Computed values

Formula	Space group	Theory	Remark	Total magnetic moment per formula unit [Bohr magnetons]
Si2B2O7	Pmn21	HSE	-	0.00
Ti2Cu3	I4/mmm	HSE	other calculations of this phase find no net moment	1.67